Computed values

BaPbBO$_{3}$Br in P3, biaxially strained by +2.4% in the (0001) plane, cell otherwise fixed | r2SCAN | frequency of the lowest Γ-point optical mode (negative values denote imaginary frequencies) 50.35 cm^-1 | relative permittivity ε$_{r}$ (electronic contribution, averaged over directions) 3.056 | zero-frequency electronic refractive index (directional average) 1.748 | birefringence (n$_{e}$ − n$_{o}$) -0.043